Sn₈Te₇Se (R3m, #160) by DFT (r2SCAN) -> cell volume V (hexagonal axes) 1554 Å³, number of atoms in the cell 48
Ga₂Al₂PN₃ (Pmm2, #25) by PET-MAD-S 1.6 (machine-learned potential) -> cell volume V (Z = 1) 102.1 Å³
NiSe (P3̄m1, #164) by DFT (LDA) -> cell volume V 69.49 Å³, number of formula units Z 2
Li2Si6O13 (Cc) by r2SCAN+rVV10 -> cell volume V 1134 Å³, number of formula units Z 4, volume per atom 13.50 Å³
NiSn₂ (Fm3̄m, #225) by DFT (r2SCAN) -> cell volume V 240.8 Å³, number of formula units Z 4
Y₂AlGaN₄ (Pm, #6) by SevenNet-l3i5 (machine-learned potential) -> cell volume V 237.9 Å³, number of formula units Z 2
monoclinic CuF2 (P21/c) by r2SCAN+rVV10 -> cell volume V (Z = 2) 67.68 Å³, volume per atom 11.28 Å³
SrCa₂CrF₈ (Pmmm, #47) by r2SCAN+U -> cell volume V (Z = 1) 164.0 Å³
Lu₃RuH₈ (Pm3̄m, #221) by DFT-PBE -> cell volume V (12 atoms) 113.5 Å³
Ba2PdSn6 (Amm2) by DFT (r2SCAN) -> cell volume V (Z = 2) 560.3 Å³, volume per atom 31.13 Å³
HgS (P6₃mc, #186) by DFT-PBEsol -> cell volume V 206.6 Å³, number of formula units Z 4, volume per atom 25.83 Å³
Ir₃SbS₄ (C2, #5) by r2SCAN+rVV10 -> cell volume V (32 atoms) 540.2 Å³
Rh₃Zn₂Sb (P3̄m1, #164) by DFT (r2SCAN) -> cell volume V 87.23 Å³, number of atoms in the cell 6, volume per atom 14.54 Å³
K₂La₂Bi₂O (I4/mmm, #139) by r2SCAN+rVV10 -> cell volume V 469.6 Å³, number of atoms in the cell 14, volume per atom 33.54 Å³
NbNiGe2Si2 (C2) by DFT-PBEsol -> cell volume V 174.9 Å³, number of atoms in the cell 12
ScZr3O (Pm-3m) by DFT (r2SCAN) -> cell volume V 94.48 Å³, number of atoms in the cell 5
rorisite (CaFCl) by DFT-PBEsol -> cell volume V 99.86 Å³, number of atoms in the cell 6
Sr₂Mn₂CmO₇ (I4mm, #107) by r2SCAN+U -> cell volume V (24 atoms) 295.2 Å³
CeTaC₂ (Pmmn, #59) by DFT (r2SCAN) -> cell volume V (8 atoms) 121.8 Å³, volume per atom 15.22 Å³
Sr2CoO2Cl2 (I4/mmm) by r2SCAN+rVV10 -> cell volume V (Z = 2) 244.8 Å³
Rh₃Ni₃Cu₂Al₈ (P4/mmm, #123) by BEEF-vdW -> cell volume V (16 atoms) 209.3 Å³
Sr2ZnCdO2Te2 (Cm) by MACE-MPA-0+D3(BJ) (machine-learned potential) -> cell volume V 388.9 Å³, number of formula units Z 2
Mn3Pd2PtNi6 (C2/m) by HSE03 (remark: doubtful: the cell isn't fully relaxed) -> cell volume V (24 atoms) 323.6 Å³
CuIr₃Ni₂ (P3m1, #156) by DFT-PBEsol -> cell volume V (6 atoms) 76.42 Å³